DFT results

According to r2SCAN+U, the (010) surface of Ce3(PO4)4 (P-1) (on: cation) (remark: with the H2O split) has a ΔE$_{ads}$(H$_2$O) at a metal/metalloid cation site of -0.86 eV and a cation-site adsorption energy of H$_2$O relative to that of NH$_3$ of -0.06 eV.

According to DFT-r2SCAN, the (001) surface of Ta$_2$O$_5$ (I4$_1$/amd) (on: cation) (remark: with the H2O split) has a ΔE$_{ads}$(H$_2$O) at a metal/metalloid cation site of -0.99 eV and a cation-site adsorption energy of H$_2$O relative to that of NH$_3$ of 0.18 eV.